Formula & Symmetry & Functional & Remark & Result \\
\hline
rhombohedral CsLaIn2Br6 & R3 & PBEsol & - & unit cell volume (hexagonal axes) 1230 Å³; number of formula units Z 3 \\
monoclinic Ge5STe4 & Cm & LDA & - & unit-cell volume 480.3 Å³; number of formula units Z 2 \\
HfZrS3Te & Pm & rev-vdW-DF2 & - & unit cell volume 293.7 Å³; number of formula units Z 2 \\
rhombohedral Ag2PtF6 & R-3 & LDA & doubtful: it relaxed to a cell whose proportions differ from the given one's by over 8% & unit cell volume (hexagonal axes, 27 atoms) 343.3 Å³ \\